First-principles data

| compound | space group | system | method | remark | result |
|---|---|---|---|---|---|
| ZrScY14 | P4/mmm | - | DFT-r2SCAN | - | nearest neighbours (Y–Zr) 3.52 Å; nearest neighbours (Y–Y) 3.53 Å; nearest neighbours (Y–Sc) 3.54 Å |
| Hf2ScN(0001) surface | R3m | - | DFT-r2SCAN | - | surface energy 1.80 J/m2 |
| Sr3BO3P | P63/mmc | at 300 kelvin | DFT-r2SCAN | - | lattice thermal conductivity (a) 3.0 W/(m K); lattice thermal conductivity (b) 3.0 W/(m K); lattice thermal conductivity (c) 2.9 W/(m K) |
| PdCo2 | I4/mmm | - | DFT-r2SCAN | - | states at the Fermi level per eV per atom of its element (Co 3d) 0.67; states at the Fermi level per eV per atom of its element (Pd 4d) 0.36 |
| SnWP2O8 | C2/m | - | DFT-HSE06 | - | calculated least direct gap 1.83 eV |
| scheelite-type KIO4 | - | - | DFT-r2SCAN | - | hole mass (in the ab plane) 13 m_e; hole mass (along c) 17 m_e |
| Mn3Ir/amorphous Al2O3 stack | - | - | r2SCAN with HSE06 band edges | a learned potential made the glass; doubtful | hole barrier 3.717 eV |
| Na2RbBS3 | Pmmn | - | r2SCAN+rVV10 | - | energy above hull 12 meV/atom; cohesive energy 3.81 eV/atom; density 2.35 g/cm³ |
| PtPd3K2Se6 | P-3m1 | - | r2SCAN+rVV10 | - | energy of formation -0.70 eV/atom |
| MgBaF4 | Cmc21 | F self-interstitial | r2SCAN with HSE06 band edges | - | unpaired electrons (charge +1) 0.00; unpaired electrons (charge 0) 1; unpaired electrons (charge -1) 0.00 |
| Bi2GeTe4 | R-3m | - | r2SCAN+rVV10 | - | shear modulus 22 GPa; Young's modulus 54 GPa |
| MgY2Te4 | C2/m | mobile holes (h⁺) | HSE06 + spin-orbit coupling | - | highest power factor over relaxation time (with a coefficient of at least 100 microvolt per K, 300 K) 5.3 ×10¹⁰ W/(m K² s) |
| C8H14O6Se2 | P-1 | - | HSE06+D3 | - | calculated band gap 5.97 eV |
| CoK2Br2Cl4 | C2/m | - | r2SCAN+U+rVV10 | - | volume 25.3 Å³/atom |
| Ta3LaO9 | P21/m | - | DFT-r2SCAN | - | bulk over shear modulus 1.57; longitudinal sound speed 5.66 km/s; transverse sound speed 3.32 km/s; mean sound speed 3.69 km/s; Debye temperature 465 K; minimum lattice thermal conductivity 1.2 W/(m K) |
| glassy La0.34Si0.34Al0.16P0.16Ox | - | - | DFT-r2SCAN | a learned potential made the glass | static dielectric constant 10.6 |